- AuSn2As3 (space group Cc, No. 9), holes: HSE06+SOC (PF/τ)_max (300 K) 5.6 ×10¹⁰ W/(m K² s), (PF/τ)_max (600 K) 16 ×10¹⁰ W/(m K² s), (PF/τ)_max (900 K) 26 ×10¹⁰ W/(m K² s)
- RuAsP (space group Pmn21, No. 31): HSE06+SOC intrinsic S at T = 600 K (DOS scattering model) 407 μV K⁻¹, intrinsic S at T = 900 K (DOS scattering model) 139 μV K⁻¹